Simulation summary

1. PdP₂S₆ in No. 5: r²SCAN and r²SCAN+rVV10 (remark: signs depend on the cell's orientation) Pockels coefficient r41 -0.21 pm/V, Pockels coefficient r63 -0.05 pm/V